Simulation summary

Compound & Symmetry & Case & Functional & Result & expt. \\
\hline
Y6NiIn2 & P-62m & - & r²SCAN & energy above hull 16 meV/atom; cohesive energy 4.22 eV/atom; states at Fermi level 0.72 per eV per atom; unenhanced Sommerfeld coefficient 15.30 mJ/(mol K²); density 5.46 g/cm³ & - \\
Rb2Au3 & Immm & - & r²SCAN & energy above hull 0.0 meV/atom; cohesive energy 2.69 eV/atom; states at Fermi level 0.19 per eV per atom; unenhanced Sommerfeld coefficient 2.30 mJ/(mol K²); density 8.68 g/cm³; formation energy with spin-orbit coupling -0.322 eV/atom & - \\
Ge2TeS & P21/m & - & r²SCAN & vibrational entropy (50 K) 30.4 J/(mol K); vibrational entropy (100 K) 72.4 J/(mol K); vibrational entropy (200 K) 130.8 J/(mol K); vibrational entropy (298 K) 168.4 J/(mol K); vibrational entropy (600 K) 236.8 J/(mol K); vibrational entropy (1000 K) 287.2 J/(mol K) & - \\
Sc2Rh3Ga & P-3m1 & - & PBEsol+DMFT & electronic heat capacity coefficient γ 1.746 mJ/(mol K²) & - \\
AgTaWMo & Cmm2 & - & PBEsol+DMFT & electronic heat capacity coefficient γ 7.808 mJ/(mol K²) & - \\
B1 titanium monocarbide (TiC) & - & - & r²SCAN & mean linear thermal expansion coefficient at 300 K 5.724 10⁻⁶/K; mean Grüneisen parameter at 300 K 1.616; heat capacity at constant pressure at 300 K 34.36 J/(mol K); entropy at 298.15 K 24.34 J/(mol K) & linear thermal expansion coefficient 7.7 10⁻⁶/K (NaCl type, 298 to 1273 K), heat capacity 8.04 cal/(mol K) (293 K), standard entropy 24.3 J/(mol K) (B1, 298 K) \\
WNi8Ir2 & P-1 & - & r²SCAN & energy above hull 92 meV/atom; cohesive energy 5.42 eV/atom; states at Fermi level 0.95 per eV per atom; unenhanced Sommerfeld coefficient 24.5 mJ/(mol K²); density 13.52 g/cm³; formation energy with spin-orbit coupling -0.021 eV/atom & - \\
YMn2Si & R3m & - & r²SCAN & energy above hull 102 meV/atom; cohesive energy 4.21 eV/atom; states at Fermi level 0.44 per eV per atom; unenhanced Sommerfeld coefficient 4.20 mJ/(mol K²); density 5.10 g/cm³ & - \\
YMnVSi2 & I-4m2 & - & PBEsol+DMFT & electronic heat capacity coefficient γ 15.390 mJ/(mol K²) & - \\
ScFe3Ge2 & P63/mmc & - & r²SCAN & energy above hull 42 meV/atom; cohesive energy 4.60 eV/atom; states at Fermi level 0.60 per eV per atom; unenhanced Sommerfeld coefficient 8.40 mJ/(mol K²); density 6.71 g/cm³ & - \\
La2Cu3SnGe4 & P-4m2 & - & r²SCAN & energy above hull 116 meV/atom; cohesive energy 4.29 eV/atom; states at Fermi level 0.24 per eV per atom; unenhanced Sommerfeld coefficient 5.7 mJ/(mol K²); density 7.40 g/cm³; formation energy with spin-orbit coupling -0.456 eV/atom & - \\
Sc2NiRhAl4 & Amm2 & - & r²SCAN & energy above hull 27 meV/atom; cohesive energy 4.84 eV/atom; states at Fermi level 0.57 per eV per atom; unenhanced Sommerfeld coefficient 10.80 mJ/(mol K²); density 4.55 g/cm³ & - \\
Ca4SiP & I41/amd & - & r²SCAN & energy above hull 18 meV/atom; cohesive energy 3.55 eV/atom; states at Fermi level 0.43 per eV per atom; unenhanced Sommerfeld coefficient 6.00 mJ/(mol K²); density 2.14 g/cm³ & - \\
zircon-type EuCrO4 & - & - & r²SCAN & isochoric heat capacity (50 K) 24.6 J/(mol K); isochoric heat capacity (100 K) 58.2 J/(mol K); isochoric heat capacity (200 K) 94.8 J/(mol K); isochoric heat capacity (298 K) 114.0 J/(mol K); isochoric heat capacity (600 K) 137.4 J/(mol K); isochoric heat capacity (1000 K) 144.6 J/(mol K) & - \\
Te & P3121 & - & PET-OMAD-S (machine-learned potential) & entropy at 298.15 K 48.04 J/(mol K) & standard entropy 49.7 J/(mol K) (trigonal, 298 K) \\
ScRhF6 & R-3 & - & r²SCAN & isochoric heat capacity (50 K) 27.2 J/(mol K); isochoric heat capacity (100 K) 74.4 J/(mol K); isochoric heat capacity (200 K) 134.4 J/(mol K); isochoric heat capacity (298 K) 162.4 J/(mol K); isochoric heat capacity (600 K) 188.8 J/(mol K); isochoric heat capacity (1000 K) 195.2 J/(mol K) & - \\
BaAgInGa2 & Imm2 & - & r²SCAN & energy above hull 31 meV/atom; cohesive energy 3.02 eV/atom; states at Fermi level 0.39 per eV per atom; unenhanced Sommerfeld coefficient 4.60 mJ/(mol K²); density 6.74 g/cm³ & - \\
NiPt5Cu6 & Immm & - & r²SCAN & energy above hull 48 meV/atom; cohesive energy 4.82 eV/atom; states at Fermi level 0.65 per eV per atom; unenhanced Sommerfeld coefficient 18.2 mJ/(mol K²); density 14.89 g/cm³; formation energy with spin-orbit coupling -0.108 eV/atom & - \\
Zr3WFe8 & R3m & - & r²SCAN & energy above hull 84 meV/atom; cohesive energy 5.27 eV/atom; states at Fermi level 0.60 per eV per atom; unenhanced Sommerfeld coefficient 17.0 mJ/(mol K²); density 8.70 g/cm³; formation energy with spin-orbit coupling -0.069 eV/atom & - \\
GaCrGeO6 & P42nm & - & r2SCAN+U & vibrational entropy (50 K) 3.6 J/(mol K); vibrational entropy (100 K) 23.4 J/(mol K); vibrational entropy (200 K) 80.1 J/(mol K); vibrational entropy (298 K) 135.9 J/(mol K); vibrational entropy (600 K) 265.5 J/(mol K); vibrational entropy (1000 K) 373.5 J/(mol K) & - \\
domeykite (tricopper arsenide) (Cu3As) & - & - & r²SCAN & energy above hull 7 meV/atom; cohesive energy 3.63 eV/atom; states at Fermi level 0.20 per eV per atom; unenhanced Sommerfeld coefficient 1.84 mJ/(mol K²); density 8.04 g/cm³ & density 7.86 g/cm³ (domeykite, calculated from X-ray cell) \\
Ba2BiCu3O6 & P4/mmm & - & r²SCAN & energy above hull 36 meV/atom; cohesive energy 4.49 eV/atom; states at Fermi level 0.17 per eV per atom; unenhanced Sommerfeld coefficient 4.7 mJ/(mol K²); density 7.06 g/cm³; formation energy with spin-orbit coupling -1.521 eV/atom & - \\
L10 VPt(110) surface & - & 5.7 Å film & PBEsol+DMFT & electronic heat capacity coefficient γ 10.496 mJ/(mol K²) & - \\
TiSnTaS6 & R3 & +1.6% biaxial strain in the (0001) plane, other dimensions held & PBEsol+DMFT & electronic heat capacity coefficient γ 4.194 mJ/(mol K²) & - \\
Ba6PSe2Cl3 & C2/m & - & r2SCAN+rVV10 & energy above hull 5 meV/atom; cohesive energy 4.41 eV/atom; states at Fermi level 0.34 per eV per atom; unenhanced Sommerfeld coefficient 9.6 mJ/(mol K²); density 4.59 g/cm³ & - \\
NbVPt6 & P4/mmm & - & r²SCAN & energy above hull 36 meV/atom; cohesive energy 6.24 eV/atom; states at Fermi level 0.46 per eV per atom; unenhanced Sommerfeld coefficient 8.56 mJ/(mol K²); density 17.79 g/cm³; formation energy with spin-orbit coupling -0.569 eV/atom & - \\
PtV2S6 & C2/m & - & PBEsol+DMFT & electronic heat capacity coefficient γ 5.049 mJ/(mol K²) & - \\
Ir2Co2NiAl5 & P2/m & (110) surface, 7.9 Å film & PBEsol+DMFT & electronic heat capacity coefficient γ 20.69 mJ/(mol K²) & - \\
Sc2Pt4GaGe & Amm2 & - & r²SCAN & energy above hull 5 meV/atom; cohesive energy 5.77 eV/atom; states at Fermi level 0.28 per eV per atom; unenhanced Sommerfeld coefficient 5.28 mJ/(mol K²); density 12.69 g/cm³; formation energy with spin-orbit coupling -1.052 eV/atom & - \\
Zr3Mn2Zn & P4/mmm & - & PBEsol+DMFT & electronic heat capacity coefficient γ 22.098 mJ/(mol K²) & - \\
ScInN2 & I41/amd & - & GGA-PBEsol & heat capacity at constant pressure at 300 K 82.32 J/(mol K); entropy at 298.15 K 82.12 J/(mol K); long-wavelength refractive index (mean over directions) 3.089 & - \\
TiCo2Be & Fm-3m & - & a learned potential, harmonic, at constant volume, without any electrons' part, on a structure that the potential relaxed and DFT didn't & harmonic heat capacity at 298 K by a learned potential 84.0 J/(mol K) & - \\